Crystal, Symmetry, Functional, Result
o-hafnium dioxide, Pca2₁, DFT-PBE, conventional cell volume (12 atoms) 135.6 Å³
hexagonal CuPt₃CaB, P6/mmm, DFT-PBEsol, unit cell volume 183.6 Å³; number of atoms in the cell 12
orthorhombic Al₄Co₆TiTa, Pmm2, DFT-PBE, volume of the unit cell 150.0 Å³; number of formula units Z 1
trigonal InAsS, P3m1, optB86b-vdW, conventional cell volume (6 atoms) 153.3 Å³
Cd2FeHgTe4, Pmm2, DFT-HSE06, conventional cell volume (Z = 1) 270.9 Å³; volume per atom 33.87 Å³
perovskite CoNaF₃, -, r2SCAN+U, volume of the conventional unit cell (Z = 4) 234.0 Å³; volume per atom 11.70 Å³
cubic Fe₃Si (triiron silicide), Fm3̄m, RPBE, cell volume (Z = 4) 181.7 Å³
tetragonal AlIn₂BN₄, I4̄, DFT-r2SCAN, unit cell volume 178.8 Å³; number of atoms in the cell 16
MgSb2, P21/m, PET-OMat-S (machine-learned potential), unit cell volume (6 atoms) 163.9 Å³
orthorhombic FeVO₄ (iron(III) vanadate), Cmmm, PET-OMat-S (machine-learned potential), unit cell volume 125.9 Å³; number of atoms in the cell 12
Gd3CoAl3Ge2, P-62m, DFT-r2SCAN, conventional cell volume 176.4 Å³; number of atoms in the cell 9
GdCuAl2, R-3m, PBE+U, volume of the unit cell (hexagonal axes) 666.7 Å³; number of atoms in the cell 36